KCuThS3 (space group Cmcm) was studied in DFT (r2SCAN), where its magnetic moment equals 0.00 μB/formula unit.

SrFeB3O7 (space group Cmme, #67) was studied in PBE+U, where its magnetic moment equals 0.00 μB/formula unit.

Within DFT (r2SCAN), TiTc3 (space group Fm-3m, #225) is found to have a magnetic moment of 0.00 μB per formula unit.

Within DFT (PBEsol), YRu3AlBi (space group P-6m2, #187) is found to have a magnetic moment per formula unit of 0.39 μB.

Within DFT (PBEsol), HfZrMo2O8 (space group C222, #21) (remark: another spin order may be lower) is found to have a total spin moment per formula unit of 3.57 μB.

Within DFT (LDA), NbVBr6 (space group P-31m) (remark: another spin order may be lower) is found to have a net moment of 1.41 μB/formula unit.

HfOsTe (space group F-43m) was studied in r2SCAN+rVV10, where its magnetic moment equals 0.00 μB per formula unit.

Within DFT (r2SCAN), ScMgH5 (space group P4/mmm) is found to have a magnetic moment of 0.00 μB per formula unit.

Mo2Co3Cu (space group R-3m, #166) was studied in DFT (r2SCAN) (remark: another spin order may be lower), where its total spin moment equals 6.78 μB/formula unit.

Mn2FeRh4Pb (space group Pmmn) was studied in DFT (r2SCAN), where its net moment m per formula unit equals 14.0 μ_B.

Within r2SCAN+rVV10, Ge(NH2)2 (space group P21, #4) is found to have a total magnetic moment of 0.00 μB per formula unit.

Ba2HfO4 (space group I4/mmm) was studied in PBE0, where its total spin moment equals 0.00 μB/formula unit.

Hf3Mo6C8 (space group P-31m) was studied in DFT (r2SCAN), where its total magnetic moment equals 0.00 μB/formula unit.

Within DFT (r2SCAN), Li3Ba (space group P-3m1, #164) (remark: the magnetic order is undecided) is found to have a net moment m per formula unit of 0.39 μ_B.

Ba2Ag5Zn5 (space group Amm2, #38) was studied in r2SCAN+rVV10, where its net magnetic moment equals 0.00 μB/formula unit.

Within r2SCAN+rVV10, Ba2NiAs2 (space group I4/mmm, #139) (remark: another spin order may be lower) is found to have a net magnetic moment of 1.95 μB per formula unit.

Within r2SCAN+U, Cu3TiTa3O11 (space group C2) is found to have a magnetic moment of 0.00 μB/formula unit.

Mg2HfTa6O11 (space group P-3m1, #164) was studied in DFT (r2SCAN), where its total magnetic moment equals 0.00 μB/formula unit.

Within hybrid DFT (HSE06), CoPdNi4 (space group P4mm, #99) (remark: doubtful: the cell isn't fully relaxed; another spin order may be lower) is found to have a net magnetic moment of 5.99 μB/formula unit.

MnFe3B4 (space group Cm, #8) was studied in DFT (PBEsol) (remark: another spin order may be lower), where its net moment per formula unit equals 5.26 μB.

Within DFT (r2SCAN), TiMnCo2Ir2Al2 (space group P-4m2) is found to have a net moment of 5.02 μB/formula unit.

Within DFT (r2SCAN), Nb3W (space group Fm-3m, #225) is found to have a net moment of 0.00 μB/formula unit.

NaCuTiS3 (space group Cmcm, #63) was studied in r2SCAN+rVV10, where its net magnetic moment equals 0.00 μB/formula unit.

Tl2Pb2NpO6 (space group C2/m, #12) was studied in r2SCAN+U, where its magnetic moment equals 1.00 μB per formula unit.

Within DFT (r2SCAN), NiRuTe4 (space group P-1, #2) is found to have a total moment μ_tot of 0.00 μB per formula unit.

LaCu3S3 (space group P-31m) was studied in hybrid DFT (HSE06), where its total magnetic moment per formula unit equals 0.00 μB.

Sr2Y2CP2 (space group I4/mmm) was studied in DFT (r2SCAN), where its magnetic moment equals 0.00 μB/formula unit.

ScTaCo2Sb2 (space group I-42d, #122) was studied in DFT (r2SCAN), where its total moment μ_tot equals 0.00 μB per formula unit.

Within DFT (PBEsol), Tl2VF6 (space group Fm-3m, #225) (remark: another spin order may be lower) is found to have a total magnetic moment of 1.00 μB/formula unit.

Within r2SCAN+U, CrPO4 (space group Cmmm, #65) is found to have a total moment μ_tot of 0.00 μB per formula unit.

Fe4IrCuGe2 (space group P-4m2, #115) was studied in hybrid DFT (HSE06) (remark: another spin order may be lower), where its total spin moment equals 11.95 μB per formula unit.

Within DFT (r2SCAN), Ba2ScGeO6 (space group Fm-3m, #225) is found to have a net magnetic moment of 1.0 μB/formula unit.